Computed values

With SCAN, we obtain for hexagonal cesium vanadium trichloride (remark: other calculations of this phase find no net moment) a magnetic moment of 3.0 μB/formula unit.
Calculations on Ba4CdSn6 [P-6m2] with DFT (PBE) yield a magnetic moment of 0.00 μB/formula unit.
Calculations on Li2Pb2S3 [#166] with HSE06+D3 yield a magnetic moment of 0.00 μB/formula unit.
With hybrid DFT (HSE06), we obtain for La2BiInN2 [#186] a magnetic moment of 0.00 μB/formula unit.
Calculations on sodium hexafluorophosphate (NaPF6) [#36] with DFT (r2SCAN) yield a magnetic moment of 0.00 μB/formula unit.
Calculations on beta-nickel pyroarsenate with DFT (r2SCAN) yield a magnetic moment of 0.00 μB/formula unit.
With BEEF-vdW, we obtain for NaYbS2 [#166] (remark: in its own antiferromagnetic order) a magnetic moment of 0.00 μB/formula unit.
Calculations on Pt2Ni [Cmcm] with PBEsol+SOC yield a magnetic moment of 1.00 μB/formula unit.
Calculations on BiCuNi2O6 [#62] with r²SCAN+U+rVV10 yield a magnetic moment of 6.0 μB/formula unit.
Calculations on CoNi4Ag3 [#65] with TASK (remark: another spin order may be lower) yield a magnetic moment of 4.38 μB/formula unit.
With DFT (PBE), we obtain for Li4V2O7 [#12] a magnetic moment of 0.00 μB/formula unit.
With DFT (r2SCAN), we obtain for SrSmNiO4 [#107] (remark: 4f moments left out; the magnetic order is undecided) a magnetic moment of 0.00 μB/formula unit.
Calculations on Ga2SnTe [#122] with HSEsol yield a magnetic moment of 0.00 μB/formula unit.
Calculations on Na2MnI6 [#225] with DFT (r2SCAN) (remark: another spin order may be lower) yield a magnetic moment of 3.13 μB/formula unit.
With DFT (r2SCAN), we obtain for Co2Ni3Rh2 [#12] a magnetic moment of 8.01 μB/formula unit.
Calculations on LaYZr2 [#99] with DFT (r2SCAN) yield a magnetic moment of 0.00 μB/formula unit.
Calculations on Ba5Nb2O10 [#36] with hybrid DFT (HSE06) yield a magnetic moment of 0.00 μB/formula unit.
Calculations on LiCrGe3O8 [#7] with DFT (r2SCAN) (remark: another spin order may be lower) yield a magnetic moment of 3.00 μB/formula unit.
With r²SCAN+rVV10, we obtain for CsKH2 [#156] a magnetic moment of 0.00 μB/formula unit.
Calculations on double perovskite La2MnIrO6 with PBE+U (remark: another spin order may be lower) yield a magnetic moment of 4.0 μB/formula unit.
Calculations on RhCu4Zn2 [R-3m] with DFT (r2SCAN) yield a magnetic moment of 0.00 μB/formula unit.
Calculations on MgTlAs [#166] with r²SCAN+rVV10 yield a magnetic moment of 0.00 μB/formula unit.
With DFT (r2SCAN), we obtain for La3Pt4Zn4 [Immm] a magnetic moment of 0.00 μB/formula unit.
With r²SCAN+rVV10, we obtain for SrZrO3 [Cmcm] a magnetic moment of 0.00 μB/formula unit.
With hybrid DFT (HSE06), we obtain for LaY2In3O9 [P63cm] a magnetic moment of 0.00 μB/formula unit.
Calculations on vanadium pentoxide (V2O5) [#80] with DFT (r2SCAN) yield a magnetic moment of 0.00 μB/formula unit.
With r²SCAN+rVV10, we obtain for Cu8Si [Cmcm] a magnetic moment of 0.00 μB/formula unit.
With DFT (r2SCAN), we obtain for mackinawite (FeS) [P4/nmm] a magnetic moment of 0.00 μB/formula unit.
With DFT (r2SCAN), we obtain for SrB2S4 [R-3] a magnetic moment of 0.00 μB/formula unit.
Calculations on BaTa3GaN [#4] with DFT (r2SCAN) yield a magnetic moment of 0.00 μB/formula unit.
Calculations on NaLaRu2O6 [#155] with DFT (r2SCAN) yield a magnetic moment of 4.0 μB/formula unit.
Calculations on Np2Se5 [P42/nmc] with rVV10 (remark: doubtful: the k-mesh, or the interpolation on it, may be too coarse) yield a magnetic moment of 6.35 μB/formula unit.